DFT results

crystal & symmetry & expt. & theory & result \\
\hline
orthorhombic FeIrLa$_2$Si$_4$ & Amm2 & - & r2SCAN & energy above hull (E$_{hull}$) 30 meV atom⁻¹; cohesion energy 5.57 eV per atom; N(E$_F$) 0.45 per eV per atom; γ$_{bare}$ 8.48 mJ/(mol K²); D$_{calc}$ 7.09 g/cc; heat of formation with spin-orbit effects included -0.780 eV per atom \\
orthorhombic Ca$_3$IrN$_3$ & Cmcm & - & r2SCAN & energy above hull (E$_{hull}$) 0.0 meV atom⁻¹; cohesion energy 4.80 eV per atom; N(E$_F$) 0.42 per eV per atom; γ$_{bare}$ 6.86 mJ/(mol K²); D$_{calc}$ 5.41 g/cc; heat of formation with spin-orbit effects included -0.837 eV per atom \\
hexagonal AsAuMg & P6$_3$/mmc & - & r2SCAN & energy above hull (E$_{hull}$) 220 meV atom⁻¹; cohesion energy 2.93 eV per atom; N(E$_F$) 0.15 per eV per atom; γ$_{bare}$ 1.11 mJ/(mol K²); D$_{calc}$ 8.27 g/cc; heat of formation with spin-orbit effects included -0.279 eV per atom \\
cubic BSnY$_3$ & Pm-3m & - & r2SCAN & energy above hull (E$_{hull}$) 53 meV atom⁻¹; cohesion energy 4.96 eV per atom; N(E$_F$) 0.26 per eV per atom; γ$_{bare}$ 3.05 mJ/(mol K²); D$_{calc}$ 5.20 g/cc; heat of formation with spin-orbit effects included -0.599 eV per atom \\
monoclinic Ga$_3$Rh$_7$ & C2/m & - & r2SCAN & energy above hull (E$_{hull}$) 28 meV atom⁻¹; cohesion energy 5.07 eV per atom; N(E$_F$) 0.64 per eV per atom; γ$_{bare}$ 15.2 mJ/(mol K²); D$_{calc}$ 11.2 g/cc \\
Ce2PaS6 & Immm & - & r2SCAN & energy above hull (E$_{hull}$) 0.0 meV atom⁻¹; cohesion energy 5.64 eV per atom; N(E$_F$) 0.65 per eV per atom; γ$_{bare}$ 13.86 mJ/(mol K²); D$_{calc}$ 5.50 g/cc; heat of formation with spin-orbit effects included -2.083 eV per atom \\
cubic CuMoTiZr & F-43m & - & r2SCAN & energy above hull (E$_{hull}$) 92 meV atom⁻¹; cohesion energy 5.03 eV per atom; N(E$_F$) 0.74 per eV per atom; γ$_{bare}$ 7.00 mJ/(mol K²); D$_{calc}$ 7.55 g/cc \\
LaAgAu4Ga2 & R-3m & - & r2SCAN & energy above hull (E$_{hull}$) 96 meV atom⁻¹; cohesion energy 3.69 eV per atom; N(E$_F$) 0.32 per eV per atom; γ$_{bare}$ 6.00 mJ/(mol K²); D$_{calc}$ 12.12 g/cc; heat of formation with spin-orbit effects included -0.420 eV per atom \\
orthorhombic copper indium telluride (CuInTe$_2$) & Pmn2$_1$ & CuInTe2 (I-42d): cohesive energy = 2.78 eV per atom (mass spectrometry), formation enthalpy = -107.1 kJ/mol; CuInTe2 (chalcopyrite, I-42d): density = 6.1 g/cm³ & r2SCAN+rVV10 & energy above hull (E$_{hull}$) 49 meV atom⁻¹; cohesion energy 3.23 eV per atom; N(E$_F$) 0.007 per eV per atom; γ$_{bare}$ 0.064 mJ/(mol K²); D$_{calc}$ 6.02 g/cc; heat of formation with spin-orbit effects included -0.278 eV per atom \\
hexagonal Al$_5$Ba$_2$GaSr$_3$ & P-6m2 & - & r2SCAN & energy above hull (E$_{hull}$) 21 meV atom⁻¹; cohesion energy 3.06 eV per atom; N(E$_F$) 0.63 per eV per atom; γ$_{bare}$ 16.4 mJ/(mol K²); D$_{calc}$ 3.75 g/cc \\
tetragonal Ga$_2$PdPtSr & P4/nmm & - & r2SCAN & energy above hull (E$_{hull}$) 62 meV atom⁻¹; cohesion energy 4.26 eV per atom; N(E$_F$) 0.55 per eV per atom; γ$_{bare}$ 6.45 mJ/(mol K²); D$_{calc}$ 8.84 g/cc; heat of formation with spin-orbit effects included -0.796 eV per atom \\
tetragonal HfSc$_2$Zn$_5$ & I4/mmm & - & r2SCAN & energy above hull (E$_{hull}$) 78 meV atom⁻¹; cohesion energy 3.01 eV per atom; N(E$_F$) 0.44 per eV per atom; γ$_{bare}$ 8.32 mJ/(mol K²); D$_{calc}$ 7.30 g/cc; heat of formation with spin-orbit effects included -0.287 eV per atom \\
hexagonal In$_4$LaPt$_4$ & P6$_3$/mmc & - & r2SCAN & energy above hull (E$_{hull}$) 25 meV atom⁻¹; cohesion energy 4.81 eV per atom; N(E$_F$) 0.36 per eV per atom; γ$_{bare}$ 7.74 mJ/(mol K²); D$_{calc}$ 12.11 g/cc; heat of formation with spin-orbit effects included -0.746 eV per atom \\
tetragonal AsLa$_5$Te$_4$ & I4/mmm & - & r2SCAN+rVV10 & energy above hull (E$_{hull}$) 22 meV atom⁻¹; cohesion energy 5.27 eV per atom; N(E$_F$) 0.57 per eV per atom; γ$_{bare}$ 13.5 mJ/(mol K²); D$_{calc}$ 6.47 g/cc; heat of formation with spin-orbit effects included -1.843 eV per atom \\
L10 IrMn & - & - & r2SCAN & energy above hull (E$_{hull}$) 0.0 meV atom⁻¹; cohesion energy 5.65 eV per atom; N(E$_F$) 0.47 per eV per atom; γ$_{bare}$ 2.20 mJ/(mol K²); D$_{calc}$ 15.14 g/cc; heat of formation with spin-orbit effects included -0.471 eV per atom \\
orthorhombic Al$_4$IrPd$_2$ & Cmmm & - & r2SCAN & energy above hull (E$_{hull}$) 63 meV atom⁻¹; cohesion energy 5.09 eV per atom; N(E$_F$) 0.27 per eV per atom; γ$_{bare}$ 4.55 mJ/(mol K²); D$_{calc}$ 7.99 g/cc; heat of formation with spin-orbit effects included -0.837 eV per atom \\